Calculated properties

r²SCAN gives CaPd5B2 (space group Immm) an absorption cross section per unit volume of a small sphere in water from 400 to 700 nm of 17 μm²/μm³ and an absorption cross section per unit volume of a small sphere in water from 700 to 1350 nm of 4.3 μm²/μm³.
HSE predicts that LiFe2Br8 (space group P-1) has a computed minimum direct band gap of 1.32 eV.
r²SCAN + SOC predicts that conduction electrons in ScGeSe3 (space group Cmc2_1) (remark: The undoped crystal's own electrons and holes change the coefficient by 10 μV/K or more up to 10²¹ per cm³ at 300 K, up to 10²¹ at 600 K and up to 10²¹ at 900 K, and the second set's often at heavier doping and lower temperature too. Those values, of which some even have their sign reversed, hang on the overlap, and on giving electrons and holes the same relaxation time. r2SCAN can close a real gap. HSE06 gives these bands no gap) has a highest power factor normalised by the relaxation time at 900 K of 0.0029 ×10¹⁰ W/(m K² s).
r²SCAN gives BaCaGeO4 (space group P2_1/m) a me* (DOS) of 0.47 mₑ, a NC (300 K) of 8.2e+18 per cm³, an energy separation to the next conduction band of 1.40 eV, a hole mass of 3.0 mₑ, a hole density-of-states effective mass of 7.0 mₑ and a NV (300 K) of 4.6e+20 per cm³.